Q: What does r²SCAN give for IrMgCa (No. 62)?
A: The heat of formation is -0.4 eV atom⁻¹.

Q: What does r²SCAN give for Lu2PuO6 (Immm)?
A: The net magnetic moment μ is 0.0 μB/atom.